Simulation summary

TlAsO4 (space group Cmcm) | r2SCAN | shortest As–O distance: 1.68 angstrom | shortest Tl–O distance: 2.15 angstrom
tetragonal Fe2MnGeH (space group #123) | r2SCAN | shortest Fe–H distance: 1.85 angstrom | shortest Mn–H distance: 1.90 angstrom | shortest Mn–Ge distance: 2.62 angstrom
orthorhombic CoGd3Ge2 (space group #62) | r2SCAN | shortest Co–Ge distance: 2.48 angstrom | shortest Gd–Co distance: 2.85 angstrom
orthorhombic MoTiHf (space group #38) | r2SCAN | shortest Ti–Mo distance: 2.57 angstrom | closest Mo–Mo contact distance: 2.60 angstrom | shortest Hf–Ti distance: 3.06 angstrom
monoclinic Zr3Sr2O8 (space group #12) | r2SCAN | shortest Zr–O distance: 2.05 angstrom | shortest Sr–O distance: 2.47 angstrom
monoclinic Zn2AuAg2 (space group #12) | r2SCAN | shortest Au–Zn distance: 2.61 angstrom | shortest Ag–Zn distance: 2.68 angstrom
monoclinic V2AgCl8 (space group #12) | r2SCAN+U+rVV10 | shortest V–Cl distance: 2.16 angstrom | shortest Ag–Cl distance: 2.59 angstrom
rhombohedral Mo2Ba3O6N2 (space group #166) | r2SCAN | shortest Mo–N distance: 1.72 angstrom | shortest Mo–O distance: 1.83 angstrom | shortest Ba–N distance: 2.67 angstrom | shortest Ba–O distance: 2.75 angstrom
Cs3Ga2As3 (space group P21/m) | r2SCAN+rVV10 | shortest Ga–As distance: 2.46 angstrom | shortest Cs–As distance: 3.49 angstrom
tetragonal TaTi2Si2 (space group #127) | r2SCAN | closest Si–Si contact distance: 2.38 angstrom | shortest Ti–Si distance: 2.55 angstrom | shortest Ta–Si distance: 2.64 angstrom
tetragonal GaLi2H5 (space group #141) | r2SCAN | shortest Ga–H distance: 1.58 angstrom | shortest Li–H distance: 1.98 angstrom
hexagonal Sn2Ti6S (space group #189) | r2SCAN | shortest Ti–S distance: 2.43 angstrom | shortest Ti–Sn distance: 2.81 angstrom
orthorhombic AuSi (space group #63) | r2SCAN | closest Si–Si contact distance: 2.38 angstrom | shortest Au–Si distance: 2.46 angstrom
orthorhombic MnBaO2 (space group #62) | r2SCAN+U | shortest Mn–O distance: 1.96 angstrom | shortest Ba–O distance: 2.62 angstrom
monoclinic Ag2La6O (space group #14) | r2SCAN | shortest La–O distance: 2.53 angstrom | shortest La–Ag distance: 3.11 angstrom
monoclinic YErCl3 (space group #12) | r2SCAN+rVV10 | shortest Er–Cl distance: 2.66 angstrom | shortest Y–Cl distance: 2.74 angstrom
trigonal HfNpAcO6 (space group #163) | r2SCAN+U | shortest Hf–O distance: 2.09 angstrom | shortest Np–O distance: 2.14 angstrom | shortest Ac–O distance: 2.56 angstrom
tetragonal Al2ZnTi (space group #123) | r2SCAN | shortest Ti–Al distance: 2.76 angstrom | shortest Zn–Al distance: 2.76 angstrom
monoclinic RhCoY3 (space group #11) | r2SCAN | closest Co–Co contact distance: 2.21 angstrom | shortest Y–Rh distance: 2.86 angstrom | shortest Y–Co distance: 2.91 angstrom
tetragonal PdRhSrAs2 (space group #119) | r2SCAN | shortest Pd–As distance: 2.50 angstrom | shortest Rh–As distance: 2.50 angstrom | shortest Sr–As distance: 3.36 angstrom
La2Rh2Zn (space group P4/mbm) | r2SCAN | shortest La–Rh distance: 2.82 angstrom | shortest Rh–Zn distance: 2.87 angstrom
CsRbNpO4 (space group I4mm) | r2SCAN | shortest Np–O distance: 1.90 angstrom | shortest Rb–O distance: 3.02 angstrom | shortest Cs–O distance: 3.04 angstrom
TaNi9Al2 (space group P4/mmm) | r2SCAN | shortest Ni–Al distance: 2.47 angstrom | closest Ni–Ni contact distance: 2.49 angstrom | shortest Ta–Ni distance: 2.53 angstrom
monoclinic Ga8Au2Rh (space group #12) | r2SCAN | shortest Rh–Ga distance: 2.49 angstrom | closest Ga–Ga contact distance: 2.50 angstrom | shortest Au–Ga distance: 2.64 angstrom
cubic AuCu4Nd (space group #216) | r2SCAN | closest Cu–Cu contact distance: 2.50 angstrom | shortest Cu–Au distance: 2.97 angstrom | shortest Nd–Cu distance: 2.98 angstrom
orthorhombic Au5Pd6Mg (space group #71) | r2SCAN | shortest Pd–Au distance: 2.76 angstrom | shortest Mg–Pd distance: 2.78 angstrom
monoclinic AlMn3Li2O8 (space group #12) | r2SCAN+U | shortest Mn–O distance: 1.89 angstrom | shortest Al–O distance: 1.90 angstrom | shortest Li–O distance: 1.91 angstrom
rhombohedral PdIr2Y4 (space group #166) | r2SCAN | shortest Y–Ir distance: 2.92 angstrom | shortest Y–Pd distance: 2.98 angstrom
orthorhombic NbCoSr4O8 (space group #65) | r2SCAN+U | shortest Co–O distance: 1.90 angstrom | shortest Nb–O distance: 1.95 angstrom | shortest Sr–O distance: 2.46 angstrom
monoclinic Ga5ZnAg4 (space group #12) | r2SCAN | closest Ga–Ga contact distance: 2.61 angstrom | shortest Ag–Ga distance: 2.65 angstrom | shortest Zn–Ga distance: 2.68 angstrom
trigonal ZnHgSrF6 (space group #163) | r2SCAN | shortest Zn–F distance: 2.03 angstrom | shortest Hg–F distance: 2.30 angstrom | shortest Sr–F distance: 2.44 angstrom
4H-NbSe2 (space group #187) | r2SCAN+rVV10 | shortest Nb–Se distance: 2.60 angstrom